Computed values

Crystal; Space group; Case; Functional; Remark; Result; experimental value
BaMg2(AsO4)2; #148; -; r²SCAN; without LO-TO splitting; highest phonon wavenumber at q = 0 (without LO–TO splitting) 908 cm-1; -
Ti3Pd5; #123; manganese at the titanium position (MnTi) (next to 9 Pd and 5 Ti), 1 out of 12; r²SCAN; -; substitution energy 0.39 eV; -
Ag2CdTiS2Se2; #42; -; r²SCAN; -; average electron effective mass 0.96 m_0; -
CaNiCoO(PO4)2; Pm; -; r2SCAN+U; -; magnetization M 0.04 μB/atom; -
MgThN2; Pnma; -; r²SCAN; -; "crystal density 8.50 g/cc; cohesive energy of the solid 5.77 eV atom⁻¹"; -
AlVTe2O8; P21/c; -; r2SCAN+rVV10; -; "average Al Bader charge 2.60 e; average V Bader charge 2.27 e; average Te Bader charge 2.48 e; average O Bader charge -1.23 e"; -
Ba2CuF6; #64; -; r²SCAN; -; bulk modulus 58 GPa; -
c-BN; -; -; TPSS; -; computed band gap Eg 4.45 eV; band gap 6.4 eV (cubic)
ZrMnGe2; #129; molybdenum at the manganese position (MoMn), 1 out of 8; r²SCAN; doubtful; "N(E) within ~0.4 eV of EF 0.464 states/eV per atom; spin polarization around the Fermi energy 12.14 %; net magnetic moment of the simulation cell (spin only) 22.4 μB; largest local spin magnetic moment μ_spin 3.731 μB"; -
SrTiIrO6; P312; -; r²SCAN; the magnetic order is undecided; magnetization M 0.00 μB/atom; -
K5Np2F12; #2; -; r2SCAN+U; -; "average K Bader charge 0.90 e; average Np Bader charge 2.60 e; average F Bader charge -0.81 e"; -
Dy4B6O15; #15; -; r²SCAN; -; "C44 99.2 GPa; C55 86.2 GPa; C66 98.0 GPa; C15 -5.2 GPa; C25 14.3 GPa; C35 -18.9 GPa"; -
MgO; -; boron–sodium complex (BMg–NaMg); PBE0; -; "pairing energy ((B_Mg-Na_Mg)⁺¹ formed from B_Mg⁺¹ + Na_Mg⁰, isolated defects minus complex) 0.88 eV; pairing energy ((B_Mg-Na_Mg)⁰ formed from B_Mg⁺¹ + Na_Mg⁻¹, isolated defects minus complex) 0.83 eV; pairing energy ((B_Mg-Na_Mg)⁻¹ formed from B_Mg⁰ + Na_Mg⁻¹, isolated defects minus complex) 0.17 eV; pairing energy ((B_Mg-Na_Mg)⁻² formed from B_Mg⁻¹ + Na_Mg⁻¹, isolated defects minus complex) -0.03 eV"; -
Imma MgB7(011) on C2/c Nb2O5(100); -; -; r2SCAN+rVV10 with HSE06 band edges; -; "barrier height for holes going from MgB7 to Nb2O5 2.52 eV; barrier height for electrons going from Nb2O5 to MgB7 0.57 eV"; -
Ba4Au3; -; (10-11) film, thickness ≈ 9 Å, La substituted for the outermost Ba; PBEsol; -; N(E) within ~0.2 eV of EF 0.955 states/eV per atom; -
Ba3Fe2O8; #166; -; PBEsol; -; "spin polarization around the Fermi energy 43.80 %; largest local spin magnetic moment μ_spin 2.138 μB"; -
rutile SnO2; -; indium–nitrogen complex (InSn–NO); PBE0; at or just beyond a band edge in HSE06; "ε(-1/-2) − Ev 3.55 eV; Ec − ε(-1/-2) 0.01 eV"; -
Mn2VS6; #12; at 300 kelvin; r2SCAN+rVV10; -; "median phonon MFP for thermal transport 51 nm; κ-weighted median phonon speed 2.9 km/s; median lifetime of the phonons responsible for heat conduction 17 ps"; -
La2YBiTe2; #44; uniaxial strain ∥ [001]: +2.4%; HSE06; -; "N(E) within ~0.2 eV of EF 0.437 states/eV per atom; ΔE vs. the undeformed cell 3.119 meV/atom; axial stress under uniaxial loading (tensile positive) 1.255 GPa"; -
AgNiCl4; #10; -; r2SCAN+U+rVV10; -; "energy above hull (E_hull) 33 meV/atom; crystal density 3.95 g/cc"; -
pyrochlore Sc2Ge2O7; -; -; r²SCAN; -; "crystal density 5.19 g/cc; decomposition energy (negative if stable) -10 meV/atom; cohesive energy of the solid 5.99 eV atom⁻¹"; -
TaOBr3; C2/m; at 600 K; r2SCAN+rVV10; -; "50% thermal conductivity accumulation frequency at 100 nm grain size 116 cm-1; 90% thermal conductivity accumulation frequency at 100 nm grain size 716 cm-1"; -
Sc2AlN3; #139; -; PET-MAD-S 1.6+D3(BJ) (machine-learned potential); -; lowest zone-center optical phonon frequency (negative if imaginary) 121.8 cm-1; -
SrYAl4; #216; -; r²SCAN; -; "N_4d(EF) of Sr in states/(eV·Sr atom) 0.46; N_4d(EF) of Y in states/(eV·Y atom) 0.78; N_3p(EF) of Al in states/(eV·Al atom) 0.30"; -